Computed values

r²SCAN+rVV10 run on LaBi3Te6 (space group P21/m), (001) surface finished: surface energy = 0.37 J/m2
r²SCAN with HSE06 band edges run on chalcopyrite As₂BeSn (space group I4̄2d, no. 122), Cr dopant on a Sn site finished: unpaired electrons (charge 0) = 2, unpaired electrons (charge -1) = 3, unpaired electrons (charge -2) = 4
r2SCAN run on Fe2Al (space group Pnma) finished: field gradient Vzz (Al) = -0.85 ×10²¹ V/m², field gradient's asymmetry (Al) = 0.35, quadrupole coupling size (Al) = 3.00 MHz, highest NQR line (Al) = 0.879 MHz
HSE06+SOC run on monoclinic S₂Se₂SiSr₂ (space group P2₁/m, no. 11), n-type carriers finished: highest power factor over relaxation time (with a coefficient of at least 100 microvolt per K, 300 K) = 5.2 ×10¹⁰ W/(m K² s), highest power factor over relaxation time (with a coefficient of at least 100 microvolt per K, 600 K) = 18 ×10¹⁰ W/(m K² s)
r2SCAN run on hexagonal Al₃Nb₂Zn (space group P6₃/mmc, no. 194) finished: states at the Fermi level per eV per atom of its element (Nb 4d) = 0.64, states at the Fermi level per eV per atom of its element (Zn 3d) = 0.009, states at the Fermi level per eV per atom of its element (Al 3p) = 0.097
r²SCAN+U run on Co2GaF7 (space group C2221) finished: largest atomic moment = 2.64 μB, magnetisation = 0.00 T, lead of parallel spins over the best other order = -9 meV per magnetic atom
r²SCAN+rVV10 run on cubic titanium carbide (100)/trigonal CaIr₂P₂(101̄0) interface (remark: this method failed a lab check: work of separation) finished: work of separation = 1.74 J/m²
r2SCAN run on SrSc2O4 (space group Cmcm), (130) surface, ending in SrO over 2 O finished: filled surface states above valence top = 0.12 eV, tensile surface stress averaged over directions = 2.1 N/m
r2SCAN run on orthorhombic F₂Na₅O₄Tc (space group Amm2, no. 38) finished: Curie Weiss temperature = -17 K
r2SCAN run on CaMg2N2 (space group P-3m1), at 600 K finished: median free path (heat carriers) = 9.6 nm, median speed (heat carriers) = 5.2 km/s, median lifetime (heat carriers) = 1.8 ps
r2SCAN run on NiPS (space group P213) finished: mean on site force constant (Ni) = 159 N/m, mean on site force constant (P) = 179 N/m, mean on site force constant (S) = 166 N/m
LDA run on rhombohedral CuMg₂O₆Rh (space group R3, no. 146) finished: density of states within about 0.2 eV of the Fermi level = 0.649 states/eV per atom
r²SCAN+rVV10 run on tetragonal AgCeSb₂ (space group P4/nmm, no. 129) finished: electrons per atom (filled shells, Sb 5s) = 1.6, band centre from the Fermi level (filled shells, Sb 5s) = -9.23 eV, electrons per atom (filled shells, Sb 5p) = 3.5, band centre from the Fermi level (filled shells, Sb 5p) = -2.58 eV
r2SCAN run on transjordanite (Ni₂P) finished: elastic constant (C11) = 289 GPa, elastic constant (C12) = 196 GPa, elastic constant (C13) = 165 GPa, elastic constant (C33) = 262 GPa, elastic constant (C44) = 33.5 GPa
r2SCAN run on tetragonal Al₄Au₄Ba (space group P4₂/nmc, no. 137) finished: states at the Fermi level = 0.39 per eV per atom
r²SCANh run on cubic Eu₃S₄ (space group I4̄3d, no. 220) finished: formation energy = -2.15 eV/atom
r2SCAN run on tetragonal MoSi₂Ti (space group P4/mbm, no. 127) finished: density = 5.77 g/cm³, energy above competing phases = 86 meV/atom, cohesive energy = 5.47 eV/atom, states at Fermi level = 0.30 per eV per atom
a dielectric-dependent hybrid+SOC run on β-Ga₁.₂₅Al₀.₇₅O₃/β-Ga₁.₇₅Al₀.₂₅O₃ heterostructure, strained to β-Ga₂O₃ (001) finished: electron barrier from the first layer into the second = -0.438 eV, calculated first layer's gap = 5.714 eV, calculated second layer's gap = 5.231 eV
r²SCAN+rVV10 with HSE06 band edges run on Fm-3m LuN(100) on P42/mnm MgSb2O6(001), fit 2 finished: valence offset (film less substrate) = 1.94 eV, conduction offset (film less substrate) = -0.270 eV
r²SCAN+rVV10 run on tetragonal GeSiTe₂Zr₂ (space group P4̄m2, no. 115) finished: shear modulus = 43.4 GPa, Young's modulus = 102 GPa, Poisson ratio = 0.17, density = 6.60 g/cm³, hydrostatic bulk modulus = 35.0 GPa, universal anisotropy index = 3.8
HSE06 run on monoclinic CaFeO₅Sb (space group C2/c, no. 15) finished: lattice constant a = 6.810 Å, lattice constant b = 9.177 Å, lattice constant c = 7.379 Å
PBEsol+U run on monoclinic BaCoF₄ (space group Cc, no. 9) finished: strongest infrared line = 217 cm-1, strongest infrared line's intensity = 162 km/mol, total infrared intensity = 1392 km/mol, highest polar longitudinal frequency = 490 cm-1
r²SCAN with HSE06 band edges run on orthorhombic CuMgP (space group Pnma, no. 62), vacancy on the Cu sublattice finished: transition level above valence band (0/-1) = 0.01 eV, transition level below conduction band (0/-1) = 0.48 eV
r2SCAN run on HfSi2O6 (space group P42/mnm), (001) surface finished: surface ionization energy = 7.04 eV
r²SCAN+rVV10 run on monoclinic BaCuS₄Ta (space group P2₁/m, no. 11) finished: quadrupole coupling size (Cu) = 14.8 MHz, highest NQR line (Cu) = 7.42 MHz, field gradient Vzz (Ta) = -16.1 ×10²¹ V/m², field gradient's asymmetry (Ta) = 0.37, quadrupole coupling size (Ta) = 1235 MHz, highest NQR line (Ta) = 261 MHz
r2SCAN run on orthorhombic MoSi₂ (space group Pnma, no. 62) finished: absorption of a small sphere in water (400 to 700 nm) = 3.8 μm²/μm³, absorption of a small sphere in water (700 to 1350 nm) = 1.5 μm²/μm³
r2SCAN run on orthorhombic AsBiLa₂O₆ (space group Cmc2₁, no. 36) finished: density = 6.48 g/cm³
r²SCAN+rVV10 run on cubic AlIn₃P₄ (space group P4̄3m, no. 215) finished: elongation of the equilibrium shape = 1, flatness of the equilibrium shape = 1, share of the equilibrium shape on its main form of face = 97 %, mean surface energy of the equilibrium shape = 0.92 J/m², formation energy of a 5 nm particle = -0.256 eV per atom, sphericity of the equilibrium shape = 0.91
r²SCAN+rVV10 run on Mg4Zr7N11 (space group C2/m) finished: least plasma energy over polarisations = 3.09 eV, ratio of the second-greatest to the greatest of the three principal plasma energies = 0.74, share of sunlight that a flat surface absorbs = 56 %, transmittance of daylight through a film 10 nm thick = 79 %, plasmonic quality −ε1/ε2 at 1064 nm = 2.01, reflectance at 1064 nm = 68 %
r2SCAN run on monoclinic N₂O₃Ti₃ (space group Cm, no. 8) finished: mean Bader basin volume (Ti) = 7.3 Å³, mean Bader basin volume (O) = 13.7 Å³, mean Bader basin volume (N) = 14.4 Å³
r2SCAN run on trigonal AuCa₂Zn₆ (space group P3̄m1, no. 164) finished: density = 6.722 g/cm³, mean distance to the nearest neighbour = 2.695 Å, lattice constant a = 5.608 Å, lattice constant c = 6.073 Å, mean distance from the Au site to its 6 nearest neighbours = 2.691 Å
r²SCAN+rVV10 run on orthorhombic CsCuS₄ (space group P2₁2₁2₁, no. 19) finished: bulk over shear modulus = 1.72, longitudinal sound speed = 3.24 km/s, transverse sound speed = 1.85 km/s, mean sound speed = 2.06 km/s, Debye temperature = 208 K, minimum lattice thermal conductivity = 0.45 W/(m K)